Computed values

crystal, space group, case, method, net magnetization [μB/atom]
Hf2MnPt9, P4/mmm, spins ferromagnetic, PBEsol, 0.4
LaCu3O4, Pm-3n, -, r2SCAN, 0.0
Sc2NpO6, P42/mnm, -, r2SCAN+U, 0.0
CdMn5Cl12, "C2/m, no. 12", -, r2SCAN+U+rVV10, 0.3
LaIr4Sn3Sb9, "R3, no. 146", -, r2SCAN+rVV10, 0.0
GaHfN2, "C2/m, no. 12", -, r2SCAN, 0.0
ZnIrF6, "R-3, no. 148", -, r2SCAN, 0.1
Co5Ge, "Cmmm, no. 65", -, r2SCAN, 1.4
Cu16Zn6Si7, Fm-3m, -, r2SCAN, 0.0
Cs2FeSe2O6, "R-3m, no. 166", -, HSE06, 0.4
Na2CoGeO4, "Pmn2_1, no. 31", -, r2SCAN+U, 0.0
Sr3Rh2O9, R-3c, -, r2SCAN, 0.0
La5Sb2, "C2/c, no. 15", -, r2SCAN+rVV10, 0.0
K4U3Se9, P321, -, r2SCAN+rVV10, 0.0
RhZnIn2, "P4_2/mnm, no. 136", -, r2SCAN, 0.0
Hg3S2O7, "C2, no. 5", -, r2SCAN+D4, 0.0